DFT results

r2SCAN+D3(BJ)-ATM run on SrGaAlTe4 [P4/nbm] finished: hole mass (harmonic mean over directions) = 0.551 m_e
HSE06 hybrid DFT run on TlPSeS2 [Immm] finished: calculated band gap = 2.15 eV
PBEsol+SOC run on Rh2CoBi [I4/mmm], uud state finished: net magnetic moment = 0.17 μB/atom
r2SCAN+rVV10 with dielectric-dependent hybrid r2SCAN band edges run on tetragonal AgInS2(101)/tetragonal AgGaSe2(101) heterostructure (remark: not checked against measurements) finished: valence offset (film less substrate) = -0.37 eV, conduction offset (film less substrate) = -0.22 eV
HSE06 hybrid DFT run on Rb4CdBr6(10-11) surface [R-3c], terminated by Br over 2 Rb, from the bulk band edges finished: surface ionization energy = 6.26 eV
r2SCAN meta-GGA run on RbCrGeS3 [P2_1/m] finished: effective density of valence states at 300 K = 6.4e+19 per cm³, distance to the next valence band of its spin = 0.86 eV, distance to the valence top of the other spin = 0.14 eV
r2SCAN+U run on LaVxRh1−xO3 (x = 0.5) [P2_1/c], random solid solution finished: volume = 12.3 Å³/atom
r2SCAN+rVV10 run on Ba5P8 [C2/m] finished: volume = 29.6 Å³/atom
r2SCAN meta-GGA run on Y2IrGa2 [C2/m] finished: formation energy = -0.86 eV/atom
r2SCAN meta-GGA run on Y5CoGa2 [Pbam] finished: calculated band gap = 0.00 eV
MACE-MPA-0 (machine-learned potential) run on LiBa2O6Br [Fm-3m] (remark: without LO-TO splitting) finished: highest zone-center phonon frequency = 571 cm-1
r2SCAN meta-GGA run on La3Rh4Ga2 [C2/m] finished: electrons per atom (filled shells, Ga 4s) = 1.2, band centre from the Fermi level (filled shells, Ga 4s) = -6.94 eV, electrons per atom (filled shells, Ga 4p) = 2.0, band centre from the Fermi level (filled shells, Ga 4p) = -2.79 eV
HSE06 hybrid DFT run on B5PAsSb3 [R3m], under biaxial strain of +1.5% in the (10-10) plane finished: calculated smallest direct gap = 1.649 eV, energy relative to the unstrained cell = 6.683 meV/atom, mean in-plane stress, positive in tension = 4.420 GPa
r2SCAN meta-GGA run on K2V8O21 [C2/m] finished: distance to the next valence band = 0.03 eV
r2SCAN meta-GGA run on Lu2CoAl3 [P6_3/mmc] finished: nearest neighbours (Co–Al) = 2.62 Å, nearest neighbours (Lu–Al) = 3.05 Å
HSE06 hybrid DFT run on LiSe [P-1] finished: calculated smallest direct gap = 1.943 eV